r²SCAN run on Zr3RuRh2 (space group P4/mmm, No. 123) finished: spectral position of the reflectivity minimum = 520 nm, R at the reflectance dip = 39 %
HSE12s run on Y2PdRh (space group P4/mmm, No. 123) finished: density of states within about 0.2 eV of the Fermi energy = 0.519 states/eV per atom, average electron speed at the Fermi level = 6.080 10⁵ m/s
r²SCAN run on KLiZrF6 (space group P312) finished: V/N = 16 A^3/atom
r²SCAN run on Na2LiIrO4 (space group P2/m, No. 10), temp. 300 K finished: lattice thermal conductivity = 7.2 W/mK, isotopically pure lattice thermal conductivity = 7.2 W/mK, κph with boundary scattering for 100 nm grains = 5.7 W/mK, lattice thermal diffusivity = 2.3 mm²/s, heat capacity at constant volume (Cv) = 3.07 MJ/(m³ K), heat-capacity-weighted anharmonic linewidth (% of frequency) = 2.6
r2SCAN+rVV10 shifted to the HSE06 gap run on sodium tetrafluoroantimonate (space group P2_1/c, No. 14) finished: principal refractive index at 589 nm (47° from a) = 1.57, n (λ = 589 nm, E at 39° to c) = 1.64, refractive index nb at 589 nm = 1.66
r²SCAN run on La4As2O4S5 (space group P1, No. 1) finished: me* at 2° from a = 0.91 m_0, effective mass of electrons at an angle of 7° to the normal of the ab plane = 12 m_0, electron effective mass at 8° from the b axis = 19 m_0
r2SCAN+rVV10 run on RbKAu2Te2 (space group P-3m1, No. 164) finished: modulus of the potassium nuclear quadrupole coupling e²Qq/h = 0.433 MHz, highest zero-field quadrupole resonance frequency of the K nuclei = 0.217 MHz, main component Vzz of the EFG tensor at Te = -40.4 ×10²¹ V/m², asymmetry parameter η of the Te EFG tensor = 0.00
r2SCAN+rVV10 shifted to the HSE06 gap run on TbDyNBrCl2 (space group C2/m) finished: principal refractive index at 589 nm (22° from a) = 2.07, refractive index nb at 589 nm = 2.11, n (λ = 589 nm, E at 51° to c) = 2.13
r2SCAN+rVV10 with HSE06 band edges run on Cu2HgSiTe3Se (space group Cm), Te vacancy, site 2a at 0.64 0 0.21 (remark: further charges may be stable) finished: unpaired electron count at charge -1 = 1
r²SCAN run on Cu2GaRuO4 (space group P-3m1, No. 164) finished: ⟨q_Bader⟩(Cu) = 0.59 e, ⟨q_Bader⟩(Ga) = 1.99 e, ⟨q_Bader⟩(Ru) = 1.49 e, ⟨q_Bader⟩(O) = -1.17 e
r²SCAN run on Ca3Ni8Pd (space group R-3m, No. 166) finished: main component Vzz of the EFG tensor at Pd = -14.5 ×10²¹ V/m², asymmetry parameter η of the Pd EFG tensor = 0.00, modulus of the palladium nuclear quadrupole coupling e²Qq/h = 232 MHz, highest zero-field quadrupole resonance frequency of the Pd nuclei = 69.5 MHz
r2SCAN+rVV10 run on IrSi (011)/BeO (10-10) stack (remark: this method failed a lab check: work of separation) finished: work per unit area to separate the interface into two free surfaces = 0.887 J/m²